Calculations on CaNiPdGeSi in P4/nmm (1 + 1 superlattice) with r2SCAN yield a calculated energy band gap of 0.00 eV. With r2SCAN, we obtain for a (101)-oriented surface of NbV₃Mn₆ in P4/mmm a surface energy of 2.11 J m-2.